DFT results

Au6Pt6Sr (Immm) by DFT (r2SCAN) => number of 5d electrons per platinum atom in filled states 9.1, occupied Pt 5d band center relative to the Fermi level -2.94 eV, number of 5d electrons per gold atom in filled states 9.7, occupied Au 5d band center relative to the Fermi level -4.04 eV
Zn2GeSiAs4 (I-42m) by DFT (r2SCAN) => number of 3d electrons per zinc atom in filled states 10, centre of gravity of the occupied Zn 3d states with respect to the top of the valence band -7.18 eV, number of 4s electrons per germanium atom in filled states 1.4, centre of gravity of the occupied Ge 4s states with respect to the top of the valence band -9.67 eV, number of 4p electrons per germanium atom in filled states 2.4, number of 3p electrons per silicon atom in filled states 2.4
C21H15N3O (P-1) by r2SCAN+rVV10 => number of 2p electrons per carbon atom in filled states 2.7, centre of gravity of the occupied C 2p states with respect to the top of the valence band -5.11 eV, number of 1s electrons per hydrogen atom in filled states 0.7, centre of gravity of the occupied H 1s states with respect to the top of the valence band -5.91 eV, number of 2p electrons per oxygen atom in filled states 4.2, centre of gravity of the occupied O 2p states with respect to the top of the valence band -4.84 eV
V2TiAs3 (Pmc21) by DFT (r2SCAN) => number of 3d electrons per titanium atom in filled states 2.9, occupied Ti 3d band center relative to the Fermi level -2.13 eV, number of 3d electrons per vanadium atom in filled states 3.9, occupied V 3d band center relative to the Fermi level -1.86 eV, number of 4s electrons per arsenic atom in filled states 1.6, occupied As 4s band center relative to the Fermi level -11.39 eV
CrAs3 (Im-3) by DFT (r2SCAN) => number of 3d electrons per chromium atom in filled states 4.9, occupied Cr 3d band center relative to the Fermi level -2.40 eV, number of 4s electrons per arsenic atom in filled states 1.7, occupied As 4s band center relative to the Fermi level -11.20 eV, number of 4p electrons per arsenic atom in filled states 3.4, occupied As 4p band center relative to the Fermi level -3.51 eV
Sn2Zr2Sc (P4/mbm) by DFT (r2SCAN) => number of 5p electrons per tin atom in filled states 3.0, occupied Sn 5p band center relative to the Fermi level -2.71 eV
IrLa4Te2Se (P2/m) by r2SCAN+rVV10 => number of 5s electrons per tellurium atom in filled states 1.6, occupied Te 5s band center relative to the Fermi level -11.72 eV, number of 5p electrons per tellurium atom in filled states 4.4, occupied Te 5p band center relative to the Fermi level -3.41 eV, number of 4p electrons per selenium atom in filled states 4.5, occupied Se 4p band center relative to the Fermi level -4.19 eV
C14H28N4O18S2V2 (P-1) by r2SCAN+rVV10 => number of 2p electrons per carbon atom in filled states 2.4, centre of gravity of the occupied C 2p states with respect to the top of the valence band -6.22 eV, number of 2p electrons per oxygen atom in filled states 4.7, centre of gravity of the occupied O 2p states with respect to the top of the valence band -4.36 eV, number of 3p electrons per sulfur atom in filled states 1.2, centre of gravity of the occupied S 3p states with respect to the top of the valence band -7.22 eV
C15H14N2O2 (P-1) by r2SCAN+rVV10 => number of 2p electrons per nitrogen atom in filled states 3.4, centre of gravity of the occupied N 2p states with respect to the top of the valence band -5.48 eV
Sc2NiAl (Pmm2) by DFT (r2SCAN) => number of 3d electrons per scandium atom in filled states 1.9, occupied Sc 3d band center relative to the Fermi level -1.82 eV, number of 3d electrons per nickel atom in filled states 8.8, occupied Ni 3d band center relative to the Fermi level -1.88 eV, number of 3p electrons per aluminum atom in filled states 2.6, occupied Al 3p band center relative to the Fermi level -2.42 eV
Li2SeO4·H2O (P21) by DFT (r2SCAN) => number of 1s electrons per hydrogen atom in filled states 0.4, centre of gravity of the occupied H 1s states with respect to the top of the valence band -6.16 eV, number of 4p electrons per selenium atom in filled states 1.4, centre of gravity of the occupied Se 4p states with respect to the top of the valence band -4.88 eV, number of 2p electrons per oxygen atom in filled states 5.0, centre of gravity of the occupied O 2p states with respect to the top of the valence band -1.97 eV
Hf2V3Ir (R-3m) by DFT (r2SCAN) => number of 5d electrons per hafnium atom in filled states 3.1, occupied Hf 5d band center relative to the Fermi level -1.78 eV, number of 3d electrons per vanadium atom in filled states 3.9, occupied V 3d band center relative to the Fermi level -1.48 eV, number of 5d electrons per iridium atom in filled states 7.8, occupied Ir 5d band center relative to the Fermi level -3.80 eV
AuCuRb2I6 (C2/m) by r2SCAN+rVV10 => number of 4p electrons per rubidium atom in filled states 6.0, centre of gravity of the occupied Rb 4p states with respect to the top of the valence band -10.43 eV, number of 3d electrons per copper atom in filled states 9.8, centre of gravity of the occupied Cu 3d states with respect to the top of the valence band -1.49 eV, number of 5d electrons per gold atom in filled states 9.4, centre of gravity of the occupied Au 5d states with respect to the top of the valence band -4.07 eV
Cs3SnCl7 (P4/mbm) by r2SCAN+rVV10 => number of 5p electrons per cesium atom in filled states 6.0, centre of gravity of the occupied Cs 5p states with respect to the top of the valence band -6.38 eV, number of 5s electrons per tin atom in filled states 1.0, centre of gravity of the occupied Sn 5s states with respect to the top of the valence band -8.48 eV, number of 5p electrons per tin atom in filled states 1.8, number of 3p electrons per chlorine atom in filled states 5.6
Ir5FeW4 (P4/mmm) by DFT (r2SCAN) => number of 5d electrons per tungsten atom in filled states 4.9, occupied W 5d band center relative to the Fermi level -3.34 eV, number of 3d electrons per iron atom in filled states 6.5, occupied Fe 3d band center relative to the Fermi level -3.84 eV, number of 5d electrons per iridium atom in filled states 7.9, occupied Ir 5d band center relative to the Fermi level -3.71 eV
PuNa3I6 (C2) by r2SCAN+U => number of 6d electrons per plutonium atom in filled states 2.0, number of 5f electrons per plutonium atom in filled states 5.3, centre of gravity of the occupied Pu 5f states with respect to the top of the valence band -0.76 eV, number of 5p electrons per iodine atom in filled states 5.5, centre of gravity of the occupied I 5p states with respect to the top of the valence band -1.33 eV
NbSe3 (P21/m) by r2SCAN+rVV10 => number of 4d electrons per niobium atom in filled states 4.0, number of 4p electrons per selenium atom in filled states 4.2, occupied Se 4p band center relative to the Fermi level -3.30 eV
Ga3ZnSc4 (R-3m) by DFT (r2SCAN) => number of 3d electrons per scandium atom in filled states 2.0, occupied Sc 3d band center relative to the Fermi level -1.85 eV, number of 3d electrons per zinc atom in filled states 9.9, occupied Zn 3d band center relative to the Fermi level -7.49 eV, number of 4s electrons per gallium atom in filled states 1.3, occupied Ga 4s band center relative to the Fermi level -6.71 eV
Sc6As2P3S (C2/m) by DFT (r2SCAN) => number of 3d electrons per scandium atom in filled states 1.8, occupied Sc 3d band center relative to the Fermi level -3.14 eV, number of 4s electrons per arsenic atom in filled states 1.6, occupied As 4s band center relative to the Fermi level -11.08 eV, number of 4p electrons per arsenic atom in filled states 4.1, occupied As 4p band center relative to the Fermi level -2.94 eV
zinc nitrate (Zn(NO3)2) (R3) by r2SCAN+rVV10 => number of 3d electrons per zinc atom in filled states 10, centre of gravity of the occupied Zn 3d states with respect to the top of the valence band -4.85 eV, number of 2p electrons per nitrogen atom in filled states 1.8, centre of gravity of the occupied N 2p states with respect to the top of the valence band -8.22 eV, number of 2p electrons per oxygen atom in filled states 4.5, centre of gravity of the occupied O 2p states with respect to the top of the valence band -3.61 eV
La2ScPd4Sb3 (P-4m2) by DFT (r2SCAN) => number of 4d electrons per palladium atom in filled states 9.3, occupied Pd 4d band center relative to the Fermi level -3.50 eV, number of 5s electrons per antimony atom in filled states 1.5, occupied Sb 5s band center relative to the Fermi level -10.17 eV, number of 5p electrons per antimony atom in filled states 3.6, occupied Sb 5p band center relative to the Fermi level -3.48 eV
Ga5Mg6Ge (Cmmm) by DFT (r2SCAN) => number of 4p electrons per germanium atom in filled states 3.4, occupied Ge 4p band center relative to the Fermi level -3.12 eV
TlFeMo2O8 (Pnma) by r2SCAN+U => number of 4d electrons per molybdenum atom in filled states 3.4, centre of gravity of the occupied Mo 4d states with respect to the top of the valence band -3.67 eV, number of 2p electrons per oxygen atom in filled states 4.8, centre of gravity of the occupied O 2p states with respect to the top of the valence band -2.09 eV
La5BaTe8 (I-4) by r2SCAN+rVV10 => number of 5p electrons per barium atom in filled states 6.0, occupied Ba 5p band center relative to the Fermi level -14.64 eV, number of 5d electrons per lanthanum atom in filled states 2.0, number of 4f electrons per lanthanum atom in filled states 0.2, occupied La 4f band center relative to the Fermi level -2.67 eV, number of 5s electrons per tellurium atom in filled states 1.7
MoCrK2N4 (P1) by DFT (r2SCAN) => number of 2p electrons per nitrogen atom in filled states 4.1, centre of gravity of the occupied N 2p states with respect to the top of the valence band -3.88 eV
Mn7FeO10Cl3 (Fm-3m) by r2SCAN+U => number of 3d electrons per manganese atom in filled states 5.0, centre of gravity of the occupied Mn 3d states with respect to the top of the valence band -3.45 eV, number of 3d electrons per iron atom in filled states 5.6, centre of gravity of the occupied Fe 3d states with respect to the top of the valence band -5.80 eV, number of 2p electrons per oxygen atom in filled states 5.1, centre of gravity of the occupied O 2p states with respect to the top of the valence band -3.26 eV
LaScAgIn (F-43m) by DFT (r2SCAN) => number of 5d electrons per lanthanum atom in filled states 2.5, occupied La 5d band center relative to the Fermi level -2.09 eV, number of 4f electrons per lanthanum atom in filled states 0.1, occupied La 4f band center relative to the Fermi level -1.42 eV, number of 3d electrons per scandium atom in filled states 1.5, occupied Sc 3d band center relative to the Fermi level -1.42 eV
La5Sb2 (C2/c) by r2SCAN+rVV10 => number of 5d electrons per lanthanum atom in filled states 2.2, occupied La 5d band center relative to the Fermi level -1.37 eV, number of 4f electrons per lanthanum atom in filled states 0.1, occupied La 4f band center relative to the Fermi level -1.26 eV, number of 5s electrons per antimony atom in filled states 1.4, occupied Sb 5s band center relative to the Fermi level -9.35 eV
CsBBr3 (Pnnm) by r2SCAN+rVV10 => number of 5p electrons per cesium atom in filled states 6.0, centre of gravity of the occupied Cs 5p states with respect to the top of the valence band -6.75 eV, number of 2p electrons per boron atom in filled states 2.2, number of 4p electrons per bromine atom in filled states 5.3, centre of gravity of the occupied Br 4p states with respect to the top of the valence band -1.74 eV
SnBi3 (Pmm2) by r2SCAN+rVV10 => number of 5s electrons per tin atom in filled states 1.7, occupied Sn 5s band center relative to the Fermi level -6.62 eV, number of 5p electrons per tin atom in filled states 2.4, occupied Sn 5p band center relative to the Fermi level -2.51 eV, number of 6s electrons per bismuth atom in filled states 1.8, occupied Bi 6s band center relative to the Fermi level -10.79 eV
Bi5ZnK6 (Pmmn) by r2SCAN+rVV10 => number of 6p electrons per bismuth atom in filled states 4.0, occupied Bi 6p band center relative to the Fermi level -1.55 eV
PtPd3Rb2O6 (R-3m) by DFT (r2SCAN) => number of 2p electrons per oxygen atom in filled states 4.9, centre of gravity of the occupied O 2p states with respect to the top of the valence band -4.63 eV